Simulation summary

With HISS, we obtain for CaF6NaRb2 in Fm-3m (under 3 GPa pressure) (remark: doubtful: a missing or small moment may come from starting with too little spin, or none) a density of states within about 0.2 eV of the Fermi level of 1.314 states/eV per atom.